DFT results

According to PBEsol, F6HgNa2 in Fm-3m, #225 has a formation energy of -1.59 eV per atom.